DFT results

Ba4Zr3S10 in I4/mmm by r2SCAN+rVV10 and r2SCAN => strongest infrared line 348 cm-1, strongest infrared line's intensity 3366 km/mol, total infrared intensity 18735 km/mol, highest polar longitudinal frequency 432 cm-1
Th2S5 in Pbcn by r²SCAN => strongest infrared line 130 cm-1, strongest infrared line's intensity 607 km/mol, total infrared intensity 4054 km/mol, highest polar longitudinal frequency 404 cm-1
LiSrNiF6 in P-31c by r2SCAN+U and PBEsol+U => strongest infrared line 388 cm-1, strongest infrared line's intensity 646 km/mol, total infrared intensity 2435 km/mol, highest polar longitudinal frequency 576 cm-1
rock-salt PbS by r2SCAN+rVV10 and r2SCAN => strongest infrared line 61 cm-1, strongest infrared line's intensity 2102 km/mol, total infrared intensity 2102 km/mol, highest polar longitudinal frequency 225 cm-1; vs experiment: zone-centre LO phonon 212 cm⁻¹ (NaCl type, 300 K)
Mg3Mn4O7 in Immm by r2SCAN+U and HSE06 => strongest infrared line 317 cm-1, strongest infrared line's intensity 2174 km/mol, total infrared intensity 9201 km/mol, highest polar longitudinal frequency 625 cm-1
Cu2HgSiSe3S in Cm by r²SCAN => strongest infrared line 464 cm-1, strongest infrared line's intensity 530 km/mol, total infrared intensity 1959 km/mol, highest polar longitudinal frequency 481 cm-1
CsNa3P4O12·4H2O in Imm2 by r²SCAN => strongest infrared line 3648 cm-1, strongest infrared line's intensity 2800 km/mol, total infrared intensity 18479 km/mol, highest polar longitudinal frequency 3672 cm-1
LaYO3 in P2_1/m by r²SCAN => strongest infrared line 332 cm-1, strongest infrared line's intensity 889 km/mol, total infrared intensity 4000 km/mol, highest polar longitudinal frequency 610 cm-1